{"compound": "trigonal HfSnSSe3", "space_group": "P3m1", "method": "PBE+D3(BJ)", "unit cell volume (Z = 1) [Å³]": 146.3}
{"compound": "monoclinic K2AcLaSe4", "space_group": "P2/m", "method": "MACE-MPA-0 (machine-learned potential)", "unit cell volume [Å³]": 273.3, "number of formula units Z": 1}
{"compound": "trigonal Cd2Zn2S3Se", "space_group": "P3m1", "method": "PBE+D3(BJ)", "unit cell volume (8 atoms) [Å³]": 181.9, "volume per atom [Å³]": 22.73}
{"compound": "orthorhombic CsMgScSe2S", "space_group": "Cmc2_1", "method": "r²SCAN+rVV10", "unit cell volume [Å³]": 672.7, "number of formula units Z": 4}
{"compound": "hexagonal UAgGa", "space_group": "P6_3/mmc", "method": "SevenNet-0 (machine-learned potential)", "unit cell volume [Å³]": 119.1, "number of formula units Z": 2}
{"compound": "monoclinic BaPbSe2", "space_group": "C2/c", "method": "HSEsol", "unit cell volume (16 atoms) [Å³]": 522.9}
{"compound": "orthorhombic Al3AsS3", "space_group": "Pmm2", "method": "DFT (r2SCAN)", "unit cell volume (Z = 1) [Å³]": 157.2}
{"compound": "TaMo3", "space_group": "Fm-3m", "method": "PET-MAD-S 1.6 (machine-learned potential)", "unit cell volume (Z = 4) [Å³]": 258.9, "volume per atom [Å³]": 16.18}
{"compound": "tetragonal CuIn3As2S2", "space_group": "P-4m2", "method": "r²SCAN+SOC", "unit cell volume (Z = 1) [Å³]": 197.7}
{"compound": "tetragonal RuNi2Ga3", "space_group": "P4/mmm", "method": "DFT (r2SCAN)", "unit cell volume (6 atoms) [Å³]": 75.05, "volume per atom [Å³]": 12.51}
{"compound": "Sc2CoP", "space_group": "Amm2", "method": "DFT (r2SCAN)", "unit cell volume (Z = 2) [Å³]": 133.8}
{"compound": "rhombohedral ZrB", "space_group": "R-3m", "method": "r²SCAN+D4", "unit cell volume (hexagonal axes) [Å³]": 166.0, "number of atoms in the cell": 12}
{"compound": "tetragonal BaFe2TiO6", "space_group": "P4/mmm", "method": "DFT-PBEsol", "remark": "doubtful", "unit cell volume (10 atoms) [Å³]": 104.8}
{"compound": "triclinic Na4MoN2S2", "space_group": "P-1", "method": "PET-MAD-S 1.6 (machine-learned potential)", "unit cell volume [Å³]": 365.4, "number of formula units Z": 2}
{"compound": "tetragonal Be2CdHgSe4", "space_group": "I-4", "method": "hybrid DFT (HSE06)", "unit cell volume [Å³]": 354.9, "number of formula units Z": 2, "volume per atom [Å³]": 22.18}
{"compound": "cubic TaTi2", "space_group": "Fd-3m", "method": "DFT (LDA)", "remark": "doubtful", "unit cell volume [Å³]": 386.8, "number of atoms in the cell": 24}
{"compound": "Zn2ScPN4", "space_group": "I-4", "method": "DFT (r2SCAN)", "unit cell volume [Å³]": 181.6, "number of atoms in the cell": 16, "volume per atom [Å³]": 11.35}
{"compound": "tetragonal MgY2GeO6", "space_group": "P4/mmm", "method": "DFT-PBEsol", "unit cell volume (Z = 1) [Å³]": 107.1}
{"compound": "InGaYP3", "space_group": "P63mc", "method": "r²SCAN+rVV10", "unit cell volume [Å³]": 305.5, "number of atoms in the cell": 12}
{"compound": "delafossite ScCuO2", "space_group": "R-3m", "method": "PBEsol+U", "unit cell volume (hexagonal axes, Z = 3) [Å³]": 151.5}
{"compound": "rhombohedral Ga4AlInN6", "space_group": "R3", "method": "DFT-PBEsol", "unit cell volume (hexagonal axes) [Å³]": 425.5, "number of atoms in the cell": 36}
{"compound": "rhombohedral CaTiMo(PO4)3", "space_group": "R3c", "method": "r²SCAN+U", "unit cell volume (hexagonal axes) [Å³]": 1436, "number of formula units Z": 6}
{"compound": "Sc4Se3SCl4", "space_group": "Fmm2", "method": "SevenNet-l3i5+D3(BJ) (machine-learned potential)", "unit cell volume [Å³]": 1139, "number of atoms in the cell": 48}
{"compound": "orthorhombic Ho2NiSn6", "space_group": "Cmmm", "method": "DFT (r2SCAN)", "unit cell volume [Å³]": 430.6, "number of atoms in the cell": 18, "volume per atom [Å³]": 23.92}